DFT results

r2SCAN+U+rVV10 run on Mn3F8 (Cc, #9) finished: hole mass within layers = 8.7 m_e, hole density of states mass = 9.7 m_e, effective density of valence states at 300 K = 7.5e+20 per cm³, distance to the next valence band of its spin = 0.00 eV, distance to the valence top of the other spin = 2.50 eV
r2SCAN+U+rVV10 run on CrVO2Cl2 (Pmm2) finished: hole mass within layers = 4.2 m_e, hole density of states mass = 9.8 m_e, effective density of valence states at 300 K = 7.7e+20 per cm³, distance to the next valence band of its spin = 0.00 eV, distance to the valence top of the other spin = 0.05 eV